DFT results

| formula | symmetry | functional | off-diagonal share of the lattice thermal conductivity at 600 K from r2SCAN Boltzmann transport [%] | anisotropy factor κ_lat(max)/κ_lat(min) at T = 600 K from the BTE with the r2SCAN meta-GGA | lowest principal lattice thermal conductivity at 600 K from the phonon Boltzmann equation with r2SCAN force constants [W m⁻¹ K⁻¹] | ⟨Γ/ω⟩ (phonon BTE, r2SCAN, 600 K) [%] | isotropic average of the lattice thermal conductivity at 600 K at the r2SCAN level [W m⁻¹ K⁻¹] |
|---|---|---|---|---|---|---|---|
| HfGeO4 | I41/a | Boltzmann equation in r²SCAN | 9.00 | 1.35 | 5.06 | 2.40 | 6.24 |